At the r²SCAN level, Zr2Fe2Rh2GaAl (P-4m2) shows an intraband plasma frequency of 2.90 eV, an rms band velocity at the Fermi level of 3.61 ×10⁵ m/s, a product of resistivity and mean free path of 22.7 ×10⁻¹⁶ Ω m², a lowest plasma frequency ωp of 2.71 eV, a largest intraband plasma frequency of 3.26 eV and an electrical resistivity times electron mean free path (ρ·λ) for transport along the best axis of 18.5 ×10⁻¹⁶ Ω m².
At the r2SCAN+U+rVV10 level, MgV2I6 (C2/m) shows a V 3d orbital occupancy per atom of 3.7, a mean energy of the filled vanadium 3d states measured from the valence band edge of -0.76 eV, an I 5p orbital occupancy per atom of 5.5 and a mean energy of the filled iodine 5p states measured from the valence band edge of -2.40 eV.
According to GGA-PBEsol, Cu2InBTe2Se2 (P1) has a vL (polycrystal) of 4.180 km s⁻¹, a shear sound speed (polycrystalline) of 2.174 km s⁻¹ and an elastic Debye temperature θD of 256.5 K.
According to r2SCAN+SOC, p-type carriers in strontium hexafluorotitanate (SrTiF6) (Fm-3m) (remark: The holes are so heavy that they may hop rather than move in bands, which the calculation assumes) has a peak thermoelectric power factor per relaxation time at 300 K of 21 ×10¹⁰ W/(m K² s), a peak thermoelectric power factor per relaxation time at 600 K of 21 ×10¹⁰ W/(m K² s) and a peak thermoelectric power factor per relaxation time at 900 K of 18 ×10¹⁰ W/(m K² s).
According to r²SCAN, WPtAg (P4/nmm) (+2.4% biaxial strain in the (001) plane, other dimensions held) has an avg. NN distance rNN of 2.767 angstrom, a distance from platinum to the closest atom in its first coordination shell of 2.723 angstrom and a maximum distance from Pt to its first-shell neighbors of 2.970 angstrom.
According to r²SCAN, Sc3Pd4Sn (P4/mmm) has a reflection dip wavelength λ_dip of 420 nm and a reflectivity at the dip wavelength of 32 %.
According to r²SCAN, Hf2CoRh (Fm-3m) has a net magnetization of 0.0 μ_B/atom.
At the r2SCAN+rVV10 level, KLiNpCl5 (C2/c) shows a V/N of 29 Å^3/atom.
At the r²SCAN level, EuPdZn (Pnma) shows a Bader partial charge averaged over Eu sites of 1.26 e, a Bader partial charge averaged over Pd sites of -1.15 e and a Bader partial charge averaged over Zn sites of -0.11 e.
At the GGA-PBEsol level, Cd4ZnHgTe6 (P1) shows a hole effective mass (harmonic mean over directions) of 0.104 m₀ and a formation energy referenced to the Cc phases of Cd2HgTe3 and Cd2ZnTe3 of 2.118 meV/atom.
According to r2SCAN+rVV10, Cs6H4S (Cmcm) has a me* of 1.00 m₀.
According to r2SCAN+rVV10, La2SiO4I2 (P-1) has an effective electron mass at 2° to the a direction of 5.8 m₀, an electron effective mass me* at 12° from c of 18 m₀ and a conduction-band effective mass 6° off the ac-plane normal of 31 m₀.
According to r2SCAN+rVV10, BaAg2BiP (P4/nmm) has a Ba 5d contribution to N(EF) in states per eV per Ba atom of 0.12, an Ag 4d contribution to N(EF) in states per eV per Ag atom of 0.065, a Bi 6s contribution to N(EF) in states per eV per Bi atom of 0.048, a Bi 6p contribution to N(EF) in states per eV per Bi atom of 0.49 and a P 3p contribution to N(EF) in states per eV per P atom of 0.35.
At the GGA-PBEsol level, CaLaGdCu6 (P6/mmm) shows a net magnetization of 0.8 μ_B/atom.
According to SCAN, rutile-type osmium dioxide (remark: in its own antiferromagnetic order) has a net magnetization of 0.0 μ_B/atom.
At the r²SCAN level, CrMnRuSn (F-43m) shows a volume-normalised absorption cross-section of a small spherical particle in water over 400–700 nm of 11 μm²/μm³ and a volume-normalised absorption cross-section of a small spherical particle in water over 700–1350 nm of 5.4 μm²/μm³.
According to PET-OMAD-S (machine-learned potential), KNaIn2I4 (P2/m) has a G_Hill of 5.51 GPa, a Young's modulus (Voigt–Reuss–Hill average) of 14.71 GPa, a Poisson's ratio (Voigt–Reuss–Hill average) of 0.336, a vL (polycrystal) of 2.289 km s⁻¹, a shear sound speed (polycrystalline) of 1.139 km s⁻¹ and an elastic Debye temperature θD of 112.1 K.
According to AM05, ruthenium (Ru) (Fm-3m) has a c44 of 283.1 GPa, a Poisson's ratio (Voigt–Reuss–Hill average) of 0.246, a vL (polycrystal) of 7.069 km s⁻¹, a shear sound speed (polycrystalline) of 4.105 km s⁻¹ and an elastic Debye temperature θD of 572.5 K. Measurements on Ru (hcp, P63/mmc) find a Poisson's ratio of 0.25, a longitudinal speed of sound of 6534 m/s and a transverse speed of sound of 3740 m/s. Measurements on Ru (hexagonal, P63/mmc) find a Debye temperature of 600 K (approximate).
At the r2SCAN with HSE06 band edges level, Tb on Ho's site in CsK2Ho(PO4)2 (P-3m1) (in the growth that favours it most) shows a formation energy ΔEf with the Fermi level at the center of the bandgap of -0.07 eV.
According to r²SCAN, Hf5NiAl3 (P63/mcm) has a crystal density of 10.11 g/cm3, an energy above the convex hull of competing phases of 138 meV/atom, a cohesive energy Ec of 5.58 eV atom⁻¹ and a Fermi-level density of states of 0.86 per eV per atom.
At the HSE06+SOC level, conduction electrons in half-Heusler lithium zinc antimonide shows a maximum power factor per unit relaxation time (PF/τ) for Seebeck magnitudes ≥ 100 μV/K at 300 K of 12 ×10¹⁰ W/(m K² s).
At the r2SCAN+U level, the (321) surface plane of Sr3Fe4O9 (Im-3) (remark: may be polar) shows a surface energy σ of 1.0 J/m².
At the r²SCAN level, Dy3SbO3 (C2/m) shows a ΔHf of -3.2 eV atom⁻¹.
According to r2SCAN+rVV10 with HSE06 band edges, S vacancy in BaGeSiS4 (P21/m) (site 4f at 0.29 0.5 0.59, in the growth that favours it most) (remark: further charges may be stable) has a formation energy E_f of the defect with charge +2 for a Fermi level at the top of the valence band of -0.81 eV, a formation energy E_f of the defect with charge +1 for a Fermi level at the top of the valence band of 1.05 eV, a formation energy E_f of the defect with charge 0 for a Fermi level at the top of the valence band of 1.72 eV, a formation energy E_f of the defect with charge -1 for a Fermi level at the top of the valence band of 4.55 eV and a formation energy E_f of the defect with charge -2 for a Fermi level at the top of the valence band of 7.75 eV.
According to AM05, Hg2GeSiP4 (I-4) has a theoretical electronic band gap of 0.6 eV.
According to r2SCAN+rVV10, single-layer WSe2/Cd(0001) has a work of separation without relaxation of 0.420 J/m², a monolayer–substrate separation of 3.36 angstrom, a work function Φ of the contact of 3.861 eV and a vacuum level (VL) shift due to the added sheet of 0.115 eV.
According to r2SCAN+rVV10 with HSE06 band edges, monolayer PtS2 stacked on monolayer ZrS2 has a conduction band offset of PtS2 with respect to ZrS2 of 0.711 eV.
At the r²SCAN level, KLiO (Pnma) shows a mh* along b of 6.4 m₀, a hole eff. mass (a direction) of 13 m₀ and a hole effective mass along c of 36 m₀.
According to r2SCAN+U+rVV10, CsRbFeCl4 (P-1) has a Cs-site Vzz of 2.33 ×10²¹ V/m², an asymmetry parameter η of the Cs EFG tensor of 0.63, an unsigned quadrupole coupling constant (QCC) of Cs of 0.193 MHz, a highest pure quadrupole resonance frequency of cesium of 0.040 MHz, a Rb-site Vzz of -3.43 ×10²¹ V/m² and an asymmetry parameter η of the Rb EFG tensor of 0.87.
At the r²SCAN level, CaLa4Mg2 (R-3m) shows an intraband plasma frequency of 2.73 eV, an rms band velocity at the Fermi level of 2.99 ×10⁵ m/s, a product of resistivity and mean free path of 20.7 ×10⁻¹⁶ Ω m², a lowest plasma frequency ωp of 2.63 eV, a largest intraband plasma frequency of 2.92 eV and an electrical resistivity times electron mean free path (ρ·λ) for transport along the best axis of 18.7 ×10⁻¹⁶ Ω m².
At the r²SCAN level, Ba2Pd3Zn (Pmm2) shows a shear modulus of 19.2 GPa, an elastic modulus of 51.3 GPa, a transverse contraction ratio of 0.34, a crystal density of 6.96 g/cm3, a bulk modulus B of 50.9 GPa and a universal anisotropy index (5G_V/GR + KV/KR − 6) of 0.28.
According to r²SCAN, ScSbO4 (Cmmm) (at 600 K) has a phonon thermal conductivity of 15 W/m·K, a lattice thermal conductivity κ_pure of isotopically pure material of 15 W/m·K, a lattice thermal conductivity at a grain size of 100 nm of 11 W/m·K, a lattice thermal diffusivity αL of 4.8 mm²/s, an isochoric heat capacity per unit volume of 3.20 MJ/(m³ K) and a heat-capacity-weighted anharmonic phonon linewidth as a percentage of frequency of 2.2.